Calculated properties

DFT (PBEsol) predicts that KInS2 [I-4m2] has a unit cell volume (Z = 2) of 203.9 Å³ and a volume per atom of 25.48 Å³. HSE06 hybrid DFT predicts that zinc-blende Ge0.5Si0.5 has a volume of the unit cell (8 atoms) of 171.0 Å³. r2SCAN+U gives triclinic V2F5 [P-1, triclinic] a volume of the unit cell of 169.4 Å³, a number of formula units Z of 2 and a volume per atom of 12.10 Å³. DFT (PBEsol) gives tetragonal IrAuCd2In2 [P4/mmm, tetragonal] a cell volume V (Z = 4) of 525.0 Å³ and a volume per atom of 21.87 Å³. r2SCAN+SOC predicts that InGaAl6N8 [P3m1] has a unit cell volume of 178.1 Å³ and a number of formula units Z of 1. r2SCAN meta-GGA gives tetragonal W2RhCo [I4/mmm, tetragonal] a unit cell volume of 110.3 Å³ and a number of formula units Z of 2. DFT (PBEsol) gives rhombohedral CoFe [R-3m, rhombohedral] a cell volume V (hexagonal axes, Z = 3) of 64.45 Å³. rigid-ion Morse (force field) gives post-perovskite MgGeO3 a volume of the conventional unit cell of 187.9 Å³ and a number of formula units Z of 4. DFT (PBEsol) predicts that RuAg [Pmma] has a unit cell volume (4 atoms) of 60.49 Å³. AM05 predicts that tetragonal BAl4As5 [I-4, tetragonal] has a cell volume (20 atoms) of 416.3 Å³. DFT (PBEsol) gives tetragonal CdP2 [I4_122, tetragonal] a volume of the conventional unit cell of 260.6 Å³ and a number of formula units Z of 4. DFT (PBEsol) gives hexagonal La2Pt8NiPd [P6_3/mmc, hexagonal] a volume of the conventional unit cell of 427.5 Å³ and a number of atoms in the cell of 24.